orthorhombic EuGa3LaO7 [Cmm2] by r2SCAN -> Fermi-level DOS projected onto La 5d orbitals (per eV per La atom) 0.003, Fermi-level DOS projected onto La 4f orbitals (per eV per La atom) 0.002, Fermi-level DOS projected onto Eu 5d orbitals (per eV per Eu atom) 0.012, Fermi-level DOS projected onto Eu 4f orbitals (per eV per Eu atom) 2.38, Fermi-level DOS projected onto Ga 4s orbitals (per eV per Ga atom) 0.004, Fermi-level DOS projected onto Ga 4p orbitals (per eV per Ga atom) 0.002
I41md TaAs(101) on I4/mcm BaTe2(101), fit 4 by r²SCAN+rVV10 (remark: this method failed a lab check: work of separation) -> work of interfacial separation 2.24 J/m^2